Crystal; Symmetry; Theory; Result
hexagonal MoTiS4; P-6m2, no. 187; DFT (LDA); "unit cell volume 102.9 Å³; number of atoms in the cell 6"
monoclinic CoIrGeSi; P21, no. 4; DFT-PBE; "volume of the unit cell (8 atoms) 106.1 Å³; volume per atom 13.26 Å³"
orthorhombic Ir3Co3Mo2; Amm2, no. 38; DFT-r2SCAN; unit cell volume (Z = 2) 211.5 Å³
triclinic VSbF8; P-1, no. 2; r2SCAN+U; "unit cell volume 295.8 Å³; number of atoms in the cell 20"
monoclinic ZnLi2SiSe2Te2; C2, no. 5; DFT-HSE06; "unit cell volume 407.1 Å³; number of atoms in the cell 16"
tetragonal Sn4SSe3; P4/mmm, no. 123; DFT-PBEsol; "volume of the unit cell 204.6 Å³; number of formula units Z 1"
hexagonal Cu4Y3LuGe4; P63mc, no. 186; r2SCAN+rVV10; conventional cell volume (24 atoms) 441.4 Å³
monoclinic SnSi2O6; C2, no. 5; rigid-ion Morse (force field); unit-cell volume (Z = 2) 266.8 Å³